First-principles data

| Compound | Symmetry | observed | Method | Result |
|---|---|---|---|---|
| Y6Sn2TeSe3 | C2/m | - | r2SCAN+rVV10 | energy above hull 31 meV/atom; cohesive energy 5.24 eV/atom; states at Fermi level 0.30 per eV per atom; unenhanced Sommerfeld coefficient 8.5 mJ/(mol K²); density 5.87 g/cm³; formation energy with spin-orbit coupling -1.607 eV/atom |
| rhombohedral GeSe | R3m | GeSe (Pnma): heat capacity = 49.9 J/(mol K) (298 K), standard entropy = 18.9 cal/(mol K) (298 K) | DFT-PBEsol | heat capacity at constant pressure at 300 K 49.14 J/(mol K); entropy at 298.15 K 81.96 J/(mol K) |
| AuRh3Zr4 | Imm2 | - | DFT-r2SCAN | energy above hull 0.0 meV/atom; cohesive energy 6.12 eV/atom; states at Fermi level 0.81 per eV per atom; unenhanced Sommerfeld coefficient 15.36 mJ/(mol K²); density 9.67 g/cm³; formation energy with spin-orbit coupling -0.818 eV/atom |
| B6NbV2 | P6/mmm | - | PBEsol+DMFT | electronic heat capacity coefficient γ 12.276 mJ/(mol K²) |
| Co5Ir4 | I4/mmm | - | PBEsol+DMFT | electronic heat capacity coefficient γ 51.147 mJ/(mol K²) |
| InSi2Sr2 | P4/mbm | - | DFT-r2SCAN | energy above hull 95 meV/atom; cohesive energy 3.50 eV/atom; states at Fermi level 0.36 per eV per atom; unenhanced Sommerfeld coefficient 4.20 mJ/(mol K²); density 4.33 g/cm³ |
| PdAs2 | Pa-3 | - | DFT-r2SCAN | isochoric heat capacity (50 K) 15.6 J/(mol K); isochoric heat capacity (100 K) 43.2 J/(mol K); isochoric heat capacity (200 K) 64.2 J/(mol K); isochoric heat capacity (298 K) 69.6 J/(mol K); isochoric heat capacity (600 K) 73.5 J/(mol K); isochoric heat capacity (1000 K) 74.4 J/(mol K) |
| AlCoSi | P4/nmm | - | PBEsol+DMFT | electronic heat capacity coefficient γ 3.960 mJ/(mol K²) |
| C3Co3Nb2V4 | C2/c | - | DFT-r2SCAN | energy above hull 46 meV/atom; cohesive energy 6.11 eV/atom; states at Fermi level 0.56 per eV per atom; unenhanced Sommerfeld coefficient 15.8 mJ/(mol K²); density 7.27 g/cm³ |
| Nb2NiO6 | Pbcn | - | r2SCAN+U | isochoric heat capacity (50 K) 17.1 J/(mol K); isochoric heat capacity (100 K) 62.1 J/(mol K); isochoric heat capacity (200 K) 131.4 J/(mol K); isochoric heat capacity (298 K) 168.3 J/(mol K); isochoric heat capacity (600 K) 206.1 J/(mol K); isochoric heat capacity (1000 K) 217.8 J/(mol K) |
| SeV | P63/mmc | - | r2SCAN, quasi-harmonic to first order, at constant pressure, with the electrons' part, if any | heat capacity at constant pressure at 300 K by r2SCAN 47.4 J/(mol K) |
| SrAuGe | P-6m2 | - | DFT-r2SCAN | energy above hull 5 meV/atom; cohesive energy 3.78 eV/atom; states at Fermi level 0.48 per eV per atom; unenhanced Sommerfeld coefficient 3.36 mJ/(mol K²); density 7.82 g/cm³; formation energy with spin-orbit coupling -0.764 eV/atom |
| InIrLa3 | Cmmm | - | DFT-r2SCAN | energy above hull 10 meV/atom; cohesive energy 4.93 eV/atom; states at Fermi level 0.61 per eV per atom; unenhanced Sommerfeld coefficient 7.15 mJ/(mol K²); density 7.82 g/cm³; formation energy with spin-orbit coupling -0.660 eV/atom |
| BaPd2Ga2 | I4/mmm | - | DFT-r2SCAN | energy above hull 96 meV/atom; cohesive energy 3.83 eV/atom; states at Fermi level 0.55 per eV per atom; unenhanced Sommerfeld coefficient 6.45 mJ/(mol K²); density 7.50 g/cm³ |
| HgK2Rb2Sb2 | R-3m | - | r2SCAN+rVV10 | isochoric heat capacity (50 K) 116.9 J/(mol K); isochoric heat capacity (100 K) 154.7 J/(mol K); isochoric heat capacity (200 K) 168.7 J/(mol K); isochoric heat capacity (298 K) 172.2 J/(mol K); isochoric heat capacity (600 K) 174.3 J/(mol K); isochoric heat capacity (1000 K) 174.3 J/(mol K) |
| BaHfN2 | P4/nmm | - | r2SCAN, harmonic | ratio of the lowest phonon gap's upper edge to its lower (1 if there is no gap) by r2SCAN 1; zero-point energy by r2SCAN 52.9 meV per atom; vibrational entropy at 298 K by r2SCAN 108.4 J/(mol K) |